- monoclinic La<sub>3</sub>BCCl<sub>3</sub> in P2<sub>1</sub>/m: DFT-r2SCAN volume of the conventional unit cell 352.3 Å³, number of atoms in the cell 16